L12 TiPd3 (Pm-3m), -3% biaxial strain in the (111) plane
functional: PBEsol+DMFT
largest long-lived d-shell local moment in the paramagnetic state: 0.170 Bohr magnetons
largest instantaneous d-shell moment m$_{inst}$: 1.598 Bohr magnetons
QP mass enhancement: 1.205

Ba2Ag2AsP (P-6m2)
functional: r²SCAN
E$_f$: -0.92 eV atom⁻¹

MgCrRh$_4$In$_2$ (P4/mmm)
functional: r²SCAN
avg. Bader charge (Mg): 1.61 e
avg. Bader charge (Cr): 0.96 e
avg. Bader charge (Rh): -0.92 e
avg. Bader charge (In): 0.56 e

Hf$_2$SnS$_6$ (P-3m1)
functional: PET-MAD-S 1.6+D3(BJ) (machine-learned potential)
volume per atom: 22.6 Å^3/atom

ZnCr5S8 (I-4m2)
functional: r²SCAN
opposite-spin valence band edge below the VBM: 1.12 eV
spin splitting between the conduction band edges: 0.57 eV

MnCu$_3$ (Pmmn)
functional: r²SCAN
magnetisation μ$_{0M}$: 0.97 T
DOS spin polarization at E$_F$: -13 %

C$_{12}$H$_{12}$BiI$_3$N$_2$ (P-1)
functional: r²SCAN+rVV10
E$_f$: -0.10 eV atom⁻¹

MgIrZn$_4$ (P6/mmm)
functional: r²SCAN
color coordinate L*: 81
a*: 4
b*: 7
chroma C*: 8

La$_2$Rh$_2$Au (Cmmm)
functional: PBEsol + SOC
(1/ρ)(dρ/dT) at 300 K: 0.34 % per K
specific electrical resistance at 77 K: 14 μΩ·cm
8 nm wire resistivity at 300 K along the best of three axes: 57 μΩ·cm
current-weighted carrier mean free path ℓ (300 K): 4.0 nm
Drude scattering time τ at 300 K: 6.9 fs
κ$_e$ (Wiedemann–Franz, 300 K): 12 W/(m K)

Ti$_3$MoRu$_4$ (Pmmm)
functional: PET-MAD-S 1.6 (machine-learned potential)
lowest ω$_{opt}$(Γ) (< 0 if imaginary): 80.22 1/cm

CdGeAsP (I212121), temperature: 300
functional: HSE
lattice thermal conductivity along the most conductive direction at 300 K from the Boltzmann transport equation with HSE06: 9.71 W/(m K)
orientation-averaged phonon thermal conductivity at 300 K excluding phonon-isotope scattering (BTE with the HSE06 hybrid functional): 9.49 W/(m K)
proportion of heat-carrying phonon scattering due to 4-phonon interactions at 300 K (Peierls-Boltzmann equation, HSE06 hybrid functional): 10.7 %
thermal-conductivity-weighted median phonon mean free path at 300 K from HSE06 BTE calculations: 289.9 nm
lattice contribution to the a-axis thermal conductivity at 300 K (HSE06 + BTE): 9.43 W/(m K)
bb component of the lattice thermal conductivity tensor at 300 K (BTE with HSE06 force constants): 9.71 W/(m K)

LiCaBrCl$_2$ (P2$_1$/m)
functional: r²SCAN+rVV10
principal component of the electric field gradient at the lithium site: -0.084 ×10²¹ V/m²
lithium electric field gradient (EFG) asymmetry parameter: 0.27
unsigned quadrupole coupling constant (QCC) of Li: 0.081 MHz
highest ν$_{NQR}$(Li): 0.041 MHz
principal component of the electric field gradient at the calcium site: 0.16 ×10²¹ V/m²
calcium electric field gradient (EFG) asymmetry parameter: 0.30

alpha-Al2O3 (R-3c), vacancy of O next to interstitial H
functional: HSE
remark: the atom fills the vacancy
metastable (2+/+) double donor level above the valence band: 0.32 eV
metastable (2+/+) double donor level below the conduction band: 7.79 eV
metastable (+/0) donor level above the valence band: 7.00 eV
metastable (+/0) donor level below the conduction band: 1.10 eV

BaYCuSe3 (Cmcm), -1% biaxial strain in the (001) plane
functional: PET-MAD-S 1.6 (machine-learned potential)
energy difference ΔE with respect to the unstrained lattice: 1.753 meV per atom
avg. in-plane stress (+ = tension): -1.111 GPa

Mg$_5$Si$_3$ (I4/mcm)
functional: r²SCAN
shear elastic modulus: 24.0 GPa
E: 63.2 GPa
Poisson's ratio: 0.32
D$_{calc}$: 2.21 g cm⁻³
bulk modulus: 55.5 GPa
A$_U$: 1.3

TiSnPtS$_6$ (P3m1)
functional: r²SCAN+D3(BJ)
lowest ω$_{opt}$(Γ) (< 0 if imaginary): 23.37 1/cm

CuBe$_2$BS$_4$ (Pmn2$_1$)
functional: GGA-PBEsol
E$_f$: -0.76 eV atom⁻¹

Cu$_5$SbTe$_2$ (I4/mmm)
functional: r²SCAN+rVV10
bulk elastic modulus: 46 GPa

HgZnSe$_2$, (100) surface slab, ~11 Å thick ({10-10} of the parent hexagonal lattice), outermost Se replaced by S
functional: HSE
computed minimum direct band gap: 1.861 eV

LaRhC$_2$ (P4$_1$)
functional: r²SCAN
avg. Bader charge (La): 1.75 e
avg. Bader charge (Rh): -0.18 e
avg. Bader charge (C): -0.78 e

NH4RbSO4 (Pnma)
functional: r²SCAN
unsigned quadrupole coupling constant (QCC) of N: 0.358 MHz
highest ν$_{NQR}$(N): 0.330 MHz
principal component of the electric field gradient at the sulfur site: -0.73 ×10²¹ V/m²
sulfur electric field gradient (EFG) asymmetry parameter: 0.74
unsigned quadrupole coupling constant (QCC) of S: 1.22 MHz
highest ν$_{NQR}$(S): 0.665 MHz

InGaN2 (I-42d), holes
functional: r²SCAN + SOC
remark: The undoped crystal's own electrons and holes change the coefficient by 10 μV/K or more up to 10¹⁹ per cm³ at 900 K, and the second set's often at heavier doping and lower temperature too. Those values hang on the gap, and on giving electrons and holes the same relaxation time. r2SCAN usually makes a gap too narrow. HSE06 gives these bands a gap of 1.50 eV
Seebeck coefficient at 600 K and a carrier concentration of 1e+18 cm⁻³: 713 uV/K
Seebeck coefficient at 600 K and a carrier concentration of 1e+19 cm⁻³: 517 uV/K
Seebeck coefficient at 600 K and a carrier concentration of 1e+20 cm⁻³: 322 uV/K
Seebeck coefficient at 600 K and a carrier concentration of 1e+21 cm⁻³: 144 uV/K

Mn$_2$Ti$_3$N$_5$ (P4/mmm)
functional: r²SCAN
net magnetic moment μ: 0.17 Bohr magnetons per atom

Mg5Ag2Ga2 (C2/m)
functional: r²SCAN
remark: metallic, and in good metals electrons carry most of the heat
bulk/shear modulus ratio: 2.12
compressional wave velocity: 4.45 km/s
shear sound velocity: 2.39 km/s
average acoustic velocity: 2.67 km/s
θ$_{Debye}$: 296 K
minimum phonon thermal conductivity: 0.71 W/(m K)

BaTa$_2$O$_3$(AsO$_4$)$_2$ (R-3m)
functional: r²SCAN
shear elastic modulus: 50.5 GPa
E: 126 GPa
Poisson's ratio: 0.25
D$_{calc}$: 5.51 g cm⁻³
bulk modulus: 75.9 GPa
A$_U$: 0.72

Y$_3$CoO$_6$ (Cmc2$_1$), gap: G0W0, wavelength: 193, period: 100, width: 30, height: 150
functional: r²SCAN with the gap of VASP's G₀W₀@r²SCAN, with independent particles
refractive index n of the film at 193 nm: 2.05
film extinction coefficient at 193 nm: 0.39

Sc$_2$CoInC (P4/mmm)
functional: r²SCAN
imaginary part of the interband dielectric function at 3 eV: 13
imaginary part of the interband dielectric function at 5 eV: 7.1

Sr4BiO(PO4)3 (P21/m)
functional: r²SCAN
volume per atom: 14.2 Å^3/atom

ReCO$_4$N$_3$H$_6$ (P-1)
functional: r²SCAN + SOC
valence-band spin splitting: 0.00 meV
α (VB spin splitting): 0.00 eV Å
conduction-band spin splitting: 0.00 meV
linear spin-splitting coefficient of the conduction band: 0.00 eV Å

K$_3$BaHf$_2$W$_2$O$_{12}$ (P-4m2)
functional: r²SCAN+rVV10
ħω_p,a: 2.69 eV
unscreened plasma frequency along b: 2.69 eV
ω$_p$,c: 2.72 eV
maximum plasma frequency over all directions: 2.72 eV

Sr$_2$Au$_4$Ga$_3$Sb (P-4m2)
functional: r²SCAN
avg. Bader charge (Sr): 1.46 e
avg. Bader charge (Au): -0.99 e
avg. Bader charge (Ga): 0.34 e
avg. Bader charge (Sb): 0.00 e

Cd(OH)2 (P-3m1)
functional: r²SCAN+rVV10 and r²SCAN
electron Fröhlich coupling constant: 1.51
electron polaron binding energy: 94 meV
e⁻ polaron eff. mass: 0.45 m_e
Frohlich coupling strength for holes: 3.20
h⁺ polaron binding energy: 205 meV
effective longitudinal optical phonon frequency: 61 meV